Calculated properties

Crystal; Space group; Method; Result
nickel zinc nitride (Ni6Zn2N); P4/mmm; r²SCAN; "unit cell volume (9 atoms) 95.92 Å³; volume per atom 10.66 Å³"
CaFe2O4-type strontium yttrium oxide; -; HSEsol; "volume of the unit cell 397.0 Å³; number of formula units Z 4"